DFT results

* Sn2ClF3 (P213): DFT (r2SCAN) maximum TSM electromechanical coupling k² 4.8 %, thin-film piezo coefficient e31f (max.) 0.42 C m⁻², maximum energy harvesting figure of merit 0.59 GPa
* ZnSnAsP (I212121): DFT (r2SCAN) maximum TSM electromechanical coupling k² 0.1 %, thin-film piezo coefficient e31f (max.) 0.07 C m⁻², maximum energy harvesting figure of merit 0 GPa
* 15R-silicon carbide: DFT (r2SCAN) maximum TSM electromechanical coupling k² 0.0 %, thin-film piezo coefficient e31f (max.) 0.03 C m⁻², maximum energy harvesting figure of merit 0 GPa
* Cu2HgSiS4 (Pmn21): DFT (r2SCAN) maximum TSM electromechanical coupling k² 3.3 %, thin-film piezo coefficient e31f (max.) 0.57 C m⁻², maximum energy harvesting figure of merit 2.5 GPa
* Sr3CrSbO7 (I4mm): r2SCAN+U and HSE06 maximum TSM electromechanical coupling k² 1.3 %, thin-film piezo coefficient e31f (max.) 0.13 C m⁻², maximum energy harvesting figure of merit 0.13 GPa
* In3AsTeSe2 (Cm): r2SCAN+rVV10 and r2SCAN maximum TSM electromechanical coupling k² 1.7 %, thin-film piezo coefficient e31f (max.) 0.18 C m⁻², maximum energy harvesting figure of merit 0.32 GPa
* sinoite (disilicon dinitride oxide): DFT (r2SCAN) maximum TSM electromechanical coupling k² 0.9 %, thin-film piezo coefficient e31f (max.) 0.29 C m⁻², maximum energy harvesting figure of merit 1.7 GPa
* chalcopyrite BeSiN2 (I-42d): DFT (r2SCAN) maximum TSM electromechanical coupling k² 0.1 %, thin-film piezo coefficient e31f (max.) 0.11 C m⁻², maximum energy harvesting figure of merit 0.2 GPa